Calculated properties

r2SCAN+U run on melilite-type Eu2MnSi2O7 finished: square root of the per-axis mean-square displacement (MSD) of Eu at 0 K = 0.038 Å, square root of the per-axis mean-square displacement (MSD) of Mn at 0 K = 0.045 Å, square root of the per-axis mean-square displacement (MSD) of Si at 0 K = 0.043 Å, square root of the per-axis mean-square displacement (MSD) of O at 0 K = 0.062 Å
DFT-PBEsol run on Cs2Ag2Cd2Te3Se (C2) finished: ΔE_f = -0.60 eV per atom